First-principles data

At the r2SCAN level, ZnRh2Y (P4/mmm) shows an average Bader volume per Y atom of 12.8 Å^3, an average Bader volume per Rh atom of 19.4 Å^3 and an average Bader volume per Zn atom of 13.4 Å^3.
At the r²SCAN+U level, NpSrO3 (Imma) shows an average Bader volume per Sr atom of 17.8 Å^3, an average Bader volume per Np atom of 16.4 Å^3 and an average Bader volume per O atom of 15.4 Å^3.
According to r²SCAN+U, WRhCr2O8 (Cmmm) has an average Bader volume per Cr atom of 7.5 Å^3, an average Bader volume per Rh atom of 11.2 Å^3, an average Bader volume per W atom of 8.4 Å^3 and an average Bader volume per O atom of 11.3 Å^3.
At the r2SCAN level, PtBa4O6 (R-3c) shows an average Bader volume per Ba atom of 23.7 Å^3, an average Bader volume per Pt atom of 12.6 Å^3 and an average Bader volume per O atom of 14.2 Å^3.
According to r2SCAN, NpCu2Ba2S5 (C2/m) has an average Bader volume per Ba atom of 25.9 Å^3, an average Bader volume per Cu atom of 13.4 Å^3, an average Bader volume per Np atom of 18.9 Å^3 and an average Bader volume per S atom of 27.2 Å^3.
At the r2SCAN level, Al6Zn3La2 (P-62m) shows an average Bader volume per La atom of 23.4 Å^3 and an average Bader volume per Zn atom of 25.2 Å^3.
According to r2SCAN, gamma-MnS (P63mc) has an average Bader volume per Mn atom of 13.8 Å^3 and an average Bader volume per S atom of 28.9 Å^3.
According to r²SCAN+U, NpTlNa2Br6 (R3) has an average Bader volume per Na atom of 10.0 Å^3, an average Bader volume per Tl atom of 33.8 Å^3, an average Bader volume per Np atom of 22.7 Å^3 and an average Bader volume per Br atom of 43.5 Å^3.
At the r²SCAN+U+rVV10 level, TiH2P2O6 (P-3) shows an average Bader volume per Ti atom of 6.7 Å^3, an average Bader volume per H atom of 8.5 Å^3, an average Bader volume per P atom of 3.6 Å^3 and an average Bader volume per O atom of 15.7 Å^3.
According to r2SCAN, Mn2Ru (Fd-3m) has an average Bader volume per Mn atom of 11.1 Å^3 and an average Bader volume per Ru atom of 17.5 Å^3.
According to r2SCAN, Mg6AgGa (I4/mmm) has an average Bader volume per Mg atom of 15.9 Å^3, an average Bader volume per Ag atom of 34.6 Å^3 and an average Bader volume per Ga atom of 34.0 Å^3.
According to r2SCAN, Zr4FeRh (I422) has an average Bader volume per Zr atom of 18.5 Å^3, an average Bader volume per Fe atom of 19.3 Å^3 and an average Bader volume per Rh atom of 23.7 Å^3.
According to r²SCAN+rVV10, CsNaGa2Cl8 (R-3) has an average Bader volume per Cs atom of 36.8 Å^3, an average Bader volume per Na atom of 9.3 Å^3, an average Bader volume per Ga atom of 10.9 Å^3 and an average Bader volume per Cl atom of 32.7 Å^3.
According to r2SCAN, Pd7MnTe2 (I4/mmm) has an average Bader volume per Mn atom of 11.1 Å^3, an average Bader volume per Pd atom of 17.7 Å^3 and an average Bader volume per Te atom of 21.6 Å^3.
According to r2SCAN, Hf2MgO5 (Cmcm) has an average Bader volume per Mg atom of 5.0 Å^3, an average Bader volume per Hf atom of 10.3 Å^3 and an average Bader volume per O atom of 16.0 Å^3.
At the r2SCAN level, Ti4CuN2 (Cmcm) shows an average Bader volume per Ti atom of 10.2 Å^3, an average Bader volume per Cu atom of 19.9 Å^3 and an average Bader volume per N atom of 11.8 Å^3.